Computed values

Tm$_{2}$(C$_{2}$O$_{4}$)$_{3}$·6H$_{2}$O (No. 2) by r²SCAN+rVV10 (remark: 4f levels left out) -> E$_{hull}$ 21 meV per atom, ρ$_{calc}$ 3.32 g/cm3
Ca2 Co1 O4 (No. 14) by r²SCAN+U -> E$_{hull}$ 69 meV per atom, ρ$_{calc}$ 3.69 g/cm3
Cu2Ti3Nb(PO4)6 (R3) by r²SCAN+U -> E$_{hull}$ 57 meV per atom, ρ$_{calc}$ 3.42 g/cm3
Cs2CeTb2Se6 (C2/m) by r²SCAN+rVV10 (remark: 4f levels left out) -> E$_{hull}$ 23 meV per atom, ρ$_{calc}$ 5.19 g/cm3